First-principles data

r2SCAN predicts that monoclinic Ga₂RuTh [P2₁/m, monoclinic] has an absorption of a small sphere in water (400 to 700 nm) of 10 μm²/μm³ and an absorption of a small sphere in water (700 to 1350 nm) of 4.2 μm²/μm³.
r2SCAN gives monoclinic Zr₃HfSe₆ [C2/m, monoclinic] an absorption of a small sphere in water (400 to 700 nm) of 21 μm²/μm³ and an absorption of a small sphere in water (700 to 1350 nm) of 13 μm²/μm³.
r2SCAN predicts that tetragonal PdCa₄ [I4₁/amd, tetragonal] has an absorption of a small sphere in water (400 to 700 nm) of 67 μm²/μm³ and an absorption of a small sphere in water (700 to 1350 nm) of 5.2 μm²/μm³.
r2SCAN gives orthorhombic RhRu₃ [Pmmn, orthorhombic] an absorption of a small sphere in water (400 to 700 nm) of 5.5 μm²/μm³ and an absorption of a small sphere in water (700 to 1350 nm) of 2.6 μm²/μm³.
r2SCAN predicts that cubic AuPtMgY [F-43m, cubic] has an absorption of a small sphere in water (400 to 700 nm) of 37 μm²/μm³ and an absorption of a small sphere in water (700 to 1350 nm) of 2.3 μm²/μm³.
r2SCAN+rVV10 gives monoclinic RuLa₄Se₂S [P2/m, monoclinic] an absorption of a small sphere in water (400 to 700 nm) of 14 μm²/μm³ and an absorption of a small sphere in water (700 to 1350 nm) of 8.6 μm²/μm³.
r2SCAN gives cubic CuRhZrY [F-43m, cubic] an absorption of a small sphere in water (400 to 700 nm) of 21 μm²/μm³ and an absorption of a small sphere in water (700 to 1350 nm) of 7.3 μm²/μm³.
r2SCAN gives tetragonal RhNiNb₂ [I4/mmm, tetragonal] an absorption of a small sphere in water (400 to 700 nm) of 12 μm²/μm³ and an absorption of a small sphere in water (700 to 1350 nm) of 3.4 μm²/μm³.
r2SCAN gives cubic Al₇Cu₁₆Ho₆ [Fm-3m, cubic] an absorption of a small sphere in water (400 to 700 nm) of 22 μm²/μm³ and an absorption of a small sphere in water (700 to 1350 nm) of 4.1 μm²/μm³.
r2SCAN predicts that tetragonal In₄AgSr₅ [P4/mmm, tetragonal] has an absorption of a small sphere in water (400 to 700 nm) of 32 μm²/μm³ and an absorption of a small sphere in water (700 to 1350 nm) of 6.5 μm²/μm³.
r2SCAN gives tetragonal In₄Ag₄Sr [I4/m, tetragonal] an absorption of a small sphere in water (400 to 700 nm) of 11 μm²/μm³ and an absorption of a small sphere in water (700 to 1350 nm) of 3.1 μm²/μm³.
r2SCAN gives orthorhombic RuNi₂Y₆ [Immm, orthorhombic] an absorption of a small sphere in water (400 to 700 nm) of 15 μm²/μm³ and an absorption of a small sphere in water (700 to 1350 nm) of 4.9 μm²/μm³.
r2SCAN gives orthorhombic Ga₂AuAg₅ [Immm, orthorhombic] an absorption of a small sphere in water (400 to 700 nm) of 17 μm²/μm³ and an absorption of a small sphere in water (700 to 1350 nm) of 3.0 μm²/μm³.
r2SCAN predicts that tetragonal IrRuYP₂ [I-4m2, tetragonal] has an absorption of a small sphere in water (400 to 700 nm) of 16 μm²/μm³ and an absorption of a small sphere in water (700 to 1350 nm) of 4.8 μm²/μm³.
r2SCAN gives tetragonal In₃Pd₄Mn [P4/mmm, tetragonal] an absorption of a small sphere in water (400 to 700 nm) of 27 μm²/μm³ and an absorption of a small sphere in water (700 to 1350 nm) of 5.4 μm²/μm³.
r2SCAN predicts that orthorhombic Sn₂Pd₃Rh [Pmc2₁, orthorhombic] has an absorption of a small sphere in water (400 to 700 nm) of 19 μm²/μm³ and an absorption of a small sphere in water (700 to 1350 nm) of 4.5 μm²/μm³.
r2SCAN gives BaZn2In2 [P4/nmm] an absorption of a small sphere in water (400 to 700 nm) of 16 μm²/μm³ and an absorption of a small sphere in water (700 to 1350 nm) of 6.8 μm²/μm³.
r2SCAN predicts that orthorhombic Au₂RuLa₃ [Cmmm, orthorhombic] has an absorption of a small sphere in water (400 to 700 nm) of 18 μm²/μm³ and an absorption of a small sphere in water (700 to 1350 nm) of 6.4 μm²/μm³.
r2SCAN gives orthorhombic Zn₃AgSr [Cmcm, orthorhombic] an absorption of a small sphere in water (400 to 700 nm) of 24 μm²/μm³ and an absorption of a small sphere in water (700 to 1350 nm) of 3.1 μm²/μm³.
r2SCAN predicts that Cu12GaGe3 [P4/mmm] has an absorption of a small sphere in water (400 to 700 nm) of 27 μm²/μm³ and an absorption of a small sphere in water (700 to 1350 nm) of 1.7 μm²/μm³.
r2SCAN predicts that rhombohedral PtNi [R-3m, rhombohedral] has an absorption of a small sphere in water (400 to 700 nm) of 14 μm²/μm³ and an absorption of a small sphere in water (700 to 1350 nm) of 3.0 μm²/μm³.
r2SCAN predicts that monoclinic Rh₃ZrSi₂ [C2/m, monoclinic] has an absorption of a small sphere in water (400 to 700 nm) of 14 μm²/μm³ and an absorption of a small sphere in water (700 to 1350 nm) of 4.6 μm²/μm³.
r2SCAN+rVV10 gives CH3NH3InI3 [Pm] an absorption of a small sphere in water (400 to 700 nm) of 5.1 μm²/μm³ and an absorption of a small sphere in water (700 to 1350 nm) of 17 μm²/μm³.
r2SCAN predicts that orthorhombic PdNi₃Zr₄ [Pmm2, orthorhombic] has an absorption of a small sphere in water (400 to 700 nm) of 14 μm²/μm³ and an absorption of a small sphere in water (700 to 1350 nm) of 5.0 μm²/μm³.
r2SCAN gives monoclinic InPtPd [P2₁/m, monoclinic] an absorption of a small sphere in water (400 to 700 nm) of 23 μm²/μm³ and an absorption of a small sphere in water (700 to 1350 nm) of 5.7 μm²/μm³.
r2SCAN predicts that hexagonal Ru₃CaB₂ [P6/mmm, hexagonal] has an absorption of a small sphere in water (400 to 700 nm) of 21 μm²/μm³ and an absorption of a small sphere in water (700 to 1350 nm) of 5.1 μm²/μm³.
r2SCAN+rVV10 predicts that tetragonal HfGeTe [P4/nmm, tetragonal] has an absorption of a small sphere in water (400 to 700 nm) of 9.0 μm²/μm³ and an absorption of a small sphere in water (700 to 1350 nm) of 9.0 μm²/μm³.
r2SCAN predicts that tetragonal AlGa₃Cu₁₂ [P4/mmm, tetragonal] has an absorption of a small sphere in water (400 to 700 nm) of 24 μm²/μm³ and an absorption of a small sphere in water (700 to 1350 nm) of 1.6 μm²/μm³.
r2SCAN predicts that Co2NiSi2 [Pmma] has an absorption of a small sphere in water (400 to 700 nm) of 20 μm²/μm³ and an absorption of a small sphere in water (700 to 1350 nm) of 4.4 μm²/μm³.
r2SCAN gives monoclinic Ga₂Au₅Ag₅ [C2/m, monoclinic] an absorption of a small sphere in water (400 to 700 nm) of 24 μm²/μm³ and an absorption of a small sphere in water (700 to 1350 nm) of 2.0 μm²/μm³.
r2SCAN predicts that CuIn2Ga8 [P4/mmm] has an absorption of a small sphere in water (400 to 700 nm) of 5.1 μm²/μm³ and an absorption of a small sphere in water (700 to 1350 nm) of 1.1 μm²/μm³.
r2SCAN predicts that orthorhombic AlZnLa [Pnma, orthorhombic] has an absorption of a small sphere in water (400 to 700 nm) of 13 μm²/μm³ and an absorption of a small sphere in water (700 to 1350 nm) of 4.0 μm²/μm³.